First-principles data

Task: estimate the r²SCAN+U+rVV10 shifted to the HSE06 gap result for Na2Cr3Cl8 (space group C2/m).
Answer: direct optical absorption onset E_onset at 1 μm⁻¹ 3.31 eV, theoretical energy difference ΔE (absorption onset minus band gap) 0.03 eV, direct optical absorption onset E_onset at 10 μm⁻¹ 6.10 eV, direct contribution to the absorption coefficient at 589 nm 0.00 per μm and maximum theoretical PV efficiency for a 0.5-micrometer-thick absorber (direct absorption only) 1.1 %